First-principles data

Crystal; Symmetry; Case; Theory; Remark; Result
CrMn2Ni; No. 225; +1.2% (001) biaxial strain; DFT-LDA; doubtful; magnetization M 0.92 μB per atom
ordered MgSn0.5Ge0.5P2; No. 82; Sb-for-Sn substitution (Sb_Sn); r²SCAN with HSE06 band edges; -; "0–0 transition energy for hole capture starting from charge state 0 1.57 eV; Franck–Condon relaxation energy on hole trapping by the 0 charge state 0.30 eV; average phonon energy ⟨ħω⟩ for hole trapping at a defect of charge 0 31 meV; Huang–Rhys factor S (lower bound, hole capture, q = 0) 9.6; crossing-point barrier for nonradiative multiphonon hole capture by the center in charge state 0 1.37 eV; luminescence band maximum for radiative capture of a hole by the defect with charge 0 1.28 eV"